DFT results

CdMn4P4S (I4/mmm, tetragonal) by GGA-PBEsol → conventional cell volume 335.9 Å³, number of formula units Z 2, volume per atom 16.80 Å³
TaWMo2 (Fm-3m, cubic) by EAM (force field) → conventional cell volume (16 atoms) 260.3 Å³
Cd2Ge2AsP3 (C2, monoclinic) by GGA-PBEsol → conventional cell volume 364.6 Å³, number of formula units Z 2, volume per atom 22.78 Å³
PbCrO4 (I4_1/a, tetragonal) by PET-MAD-S 1.6 (machine-learned potential) → conventional cell volume (Z = 4) 335.3 Å³, volume per atom 13.97 Å³
SrSi4O9 (C2, monoclinic) by GGA-PBEsol → conventional cell volume (Z = 2) 306.1 Å³, volume per atom 10.93 Å³
WC-type MoP by HISS → conventional cell volume 27.80 Å³, number of atoms in the cell 2
TiSnPt10P2 (I4/mmm, tetragonal) by r²SCAN → conventional cell volume 436.1 Å³, number of formula units Z 2
FeB-type YNi by GGA-PBE → conventional cell volume (Z = 4) 162.0 Å³, volume per atom 20.25 Å³
Zr4AsC2S (P-6m2, hexagonal) by GGA-PBEsol → conventional cell volume (8 atoms) 124.1 Å³
TiPtSi (F-43m, cubic) by LAK → conventional cell volume 205.8 Å³, number of formula units Z 4
four-layer hexagonal BaRuO3 by r²SCAN → conventional cell volume (Z = 4) 273.0 Å³
Ba4LaNd3N4 (I4mm, tetragonal) by GGA-PBEsol → conventional cell volume 685.5 Å³, number of atoms in the cell 24, volume per atom 28.56 Å³
CaPdAuGa (R3m) by PET-OMAD-S (machine-learned potential) → conventional cell volume (hexagonal axes) 242.0 Å³, number of formula units Z 3
Ga4PAsSb2 (Pmm2, orthorhombic) by HSE → conventional cell volume 201.0 Å³, number of formula units Z 1
TlTmTe2 (P6_3/mmc, hexagonal) by r2SCAN+rVV10 → conventional cell volume (8 atoms) 265.9 Å³
Ta2O5 (Cmmm, orthorhombic) by HSE → conventional cell volume 192.2 Å³, number of atoms in the cell 14
Rb4KTl3Br8 (R-3m, rhombohedral) by r2SCAN+rVV10 → conventional cell volume (hexagonal axes) 1819 Å³, number of atoms in the cell 48, volume per atom 37.90 Å³
BiSbSe2Te (C2/m, monoclinic) by PBE+D3(BJ) → conventional cell volume 577.1 Å³, number of formula units Z 4
Mg2SiGeO6 (R3) by MACE-MPA-0 (machine-learned potential) → conventional cell volume (hexagonal axes) 286.5 Å³, number of formula units Z 3
CaHfGeO5 (C2/c) by GGA-PBE → conventional cell volume 439.4 Å³, number of formula units Z 4
MgHf2In (Fm-3m, cubic) by LDA → conventional cell volume 319.5 Å³, number of formula units Z 4
alpha-Ti by AM05 → conventional cell volume 33.55 Å³, number of atoms in the cell 2, volume per atom 16.78 Å³
AlTh2GeTe2 (Immm, orthorhombic) by r²SCAN → conventional cell volume 331.8 Å³, number of atoms in the cell 12
PbMg4Zn14Sn3Te2O32 (C2, monoclinic) by HSE → conventional cell volume 1284 Å³, number of atoms in the cell 112, volume per atom 11.46 Å³